Simulation summary

* monoclinic nickel diphosphide (C2/c): vdW-DF3-opt2 formation enthalpy -0.4 eV/atom; vs experimental value: formation enthalpy = -40 kcal/mol, or -0.578 eV/atom (298 K)
* chalcopyrite BeSnAs2: r²SCAN+rVV10 formation enthalpy -0.3 eV/atom
* Mg4Pt2InSi (P-6m2): DFT (r2SCAN) formation enthalpy -0.6 eV/atom
* TaZnNi (P63/mmc): hybrid DFT (HSE06) formation enthalpy -0.1 eV/atom
* BaSr2Ag (Pnma): DFT (r2SCAN) formation enthalpy -0.1 eV/atom
* Sr4MoO6 (C2/c): r²SCAN+U formation enthalpy -2.8 eV/atom
* Ga3AlPAs3 (Pmm2): vdW-DF2 (remark: doubtful: it includes the strain energy of another functional's geometry) formation enthalpy -0.4 eV/atom
* ZrTiSn (P-62m): DFT (r2SCAN) formation enthalpy -0.5 eV/atom
* Mg3CdTe3S (R3m): DFT (r2SCAN) formation enthalpy -1.0 eV/atom
* Y2CdCu (P4/mmm): DFT (LDA) formation enthalpy -0.2 eV/atom
* Ba2Sn5Ge (I4mm): DFT (r2SCAN) formation enthalpy -0.4 eV/atom
* ZnS2 (zinc disulfide) (Pa-3): r²SCAN-L formation enthalpy -0.5 eV/atom
* Sr2AuAs (Amm2): r²SCAN+rVV10 formation enthalpy -1.1 eV/atom
* Rb2As3 (Fmmm): r²SCAN+rVV10 formation enthalpy -0.5 eV/atom
* layered LiCrO2 (R-3m): r²SCAN+U formation enthalpy -2.4 eV/atom
* Ti2NbCuAl4 (Pmmm): TM (remark: doubtful: it includes the strain energy of another functional's geometry) formation enthalpy -0.4 eV/atom
* Ta5W3 (P4/mmm): DFT (r2SCAN) formation enthalpy -0.1 eV/atom
* Ti3Sn7O20 (Cmmm): DFT (r2SCAN) formation enthalpy -2.3 eV/atom
* MoFeP (Pnma): DFT (r2SCAN) formation enthalpy -0.5 eV/atom
* Ru5Pt7 (Cm): DFT (r2SCAN) formation enthalpy 0.0 eV/atom
* Ti2Zr2S7Se (P3m1): DFT (LDA) (remark: doubtful: it includes the strain energy of another functional's geometry) formation enthalpy -1.5 eV/atom
* SrZnV2O7 (P21/c): DFT (r2SCAN) formation enthalpy -2.6 eV/atom
* CdSb (cadmium antimonide) (Pbca): r²SCAN+rVV10 formation enthalpy -0.1 eV/atom; vs experimental value: formation enthalpy = -14.4 kJ/mol, or -0.0746 eV/atom (298 K)
* SrCa3Mg3 (Cmmm): DFT (r2SCAN) formation enthalpy 0.0 eV/atom
* CaPd2As2P2 (Immm): optB86b-vdW formation enthalpy -0.4 eV/atom
* Lu7Pd2Te2 (Imm2): DFT (r2SCAN) formation enthalpy -0.9 eV/atom
* YZnPO (P4/nmm): DFT (r2SCAN) formation enthalpy -2.1 eV/atom
* MgSiB4 (P6/mmm): hybrid DFT (HSE06) (remark: doubtful: it includes the strain energy of another functional's geometry) formation enthalpy 0.2 eV/atom
* In5Al3P4Sb4 (R3m): DFT (r2SCAN) formation enthalpy -0.3 eV/atom
* Ca5Al5Sn (P-6m2): DFT (r2SCAN) formation enthalpy -0.4 eV/atom
* Tl2Cu2Zr3S8 (C2/m): DFT (r2SCAN) formation enthalpy -1.3 eV/atom
* BaLa2O4 (Fd-3m): DFT (r2SCAN) formation enthalpy -3.4 eV/atom